CdSe₂Sn (Pmmn, orthorhombic), cell parameters taken from SnZnSe₂
functional: r2SCAN+rVV10
remark: doubtful
extinction coefficient at 589 nm: 1.897

Cd₂HgSSe₂ (P3̄m1, trigonal)
functional: r2SCAN meta-GGA
remark: doubtful: two programs disagree under PBEsol
extinction coefficient at 589 nm: 0.592

Mo₄Si₃W (I4/mcm, tetragonal), sheared by +2.25% between the [100] and [001] axes
functional: r2SCAN meta-GGA
remark: doubtful: two programs disagree under PBEsol
extinction coefficient at 589 nm: 2.887